Simulation summary

We ran r2SCAN+rVV10 on KTlRuO4 (P-1) and found that its calculated band gap is 1.05 eV.
When intermetallic IrZnGa (#189) is calculated with PBEsol, the lowest q = 0 optical phonon frequency ν_opt (minus sign if imaginary) is 62.79 cm-1, the ρab (phonon-limited, 300 K) is 18.00 μΩ cm, the ρc (phonon-limited, 300 K) is 39.10 μΩ cm, the λe-ph is 0.495 and the electron mean free path at 300 K is 6.268 nm.
When Ti in an interstitial position (Ti_i) in trigonal LiNbO3 is calculated with HSE06, the transition level ε(4+/3+) measured from the VBM is 3.73 eV, the transition level ε(4+/3+) measured down from the CBM is 1.40 eV, the transition level ε(3+/2+) measured from the VBM is 4.15 eV and the transition level ε(3+/2+) measured down from the CBM is 0.98 eV.
We ran r2SCAN+U on copper zinc tungsten oxide (Cu3ZnW4O16) (#1) and found that its Cu-site μ_spin magnitude (incl. SOC) is 0.74 μB.
We ran r2SCAN on intermetallic ScMgRhIn3 (#51) and found that its Sc 3d partial density of states at the Fermi level per eV per Sc atom is 0.65, its Rh 4d partial density of states at the Fermi level per eV per Rh atom is 0.21, its In 5s partial density of states at the Fermi level per eV per In atom is 0.020 and its In 5p partial density of states at the Fermi level per eV per In atom is 0.21.
When amorphous Al64Y18Si11Ti7 oxide is calculated with r2SCAN (remark: a learned potential made the glass), the dielectric constant κ (static) is 10.777.
When C14H28Cu2O20 (#2) is calculated with HSE06, the calculated band gap is 3.32 eV.
When an ordered Cd0.2Zn0.8Se0.4Te0.6(11-20) slab (#160) (8.4 Å film) is calculated with r2SCAN, the surface energy is 0.24 J/m².
We ran r2SCAN+rVV10 on CuAu-I ordered In0.5Ga0.5As and found that its E_above_hull is 23 meV/atom, its atomization energy per atom is 3.33 eV per atom and its theoretical density is 5.50 g cm⁻³.
When a (010)-cut slab of calcium manganese oxide (Ca2MnO4) (about 14 Å thick (on the ordered crystal's own axes), with Mg for the outermost Ca) is calculated with HSEsol, the calculated band gap is 2.47 eV.
When intermetallic Ca2Ni3 (#71) is calculated with r2SCAN, the mean Ca Bader volume is 14.0 Å^3 and the mean Ni Bader volume is 20.2 Å^3.
When Mg2Cd3SSe4 (R3m) is calculated with PBEsol, the Debye characteristic temperature from elastic data is 207.2 K.
We ran r2SCAN with HSE06 band edges on a missing P atom (V_P) in ordered BeSn0.5Ge0.5P2 (#82) and found that its zero-phonon transition energy for electron capture by the q = +1 defect is 1.05 eV, its relaxation energy for electron capture in charge state +1 is 0.19 eV, its mean phonon energy ħω for electron capture at q = +1 is 33 meV, its lower bound on the HR factor for electron capture at charge +1 is 5.8, its configuration-coordinate crossing-point barrier for electron capture by the +1 charge state is 0.94 eV and its vertical emission energy for radiative electron capture by the +1 state is 0.85 eV.
When fcc Ca (Fm-3m) is calculated with PBE0, the ΘD is 256 K. As measured, it has a Debye temperature of 230 K (fcc).
We ran PBEsol on intermetallic VNi2Al (#123) (+2% biaxial strain in the (001) plane, other dimensions held) (remark: without LO-TO splitting) and found that its highest-frequency Γ mode without LO–TO splitting is 306 cm-1.
We ran r2SCAN+rVV10 on C36H30N4 (#2) and found that its conduction-band effective mass is 5.70 m_e.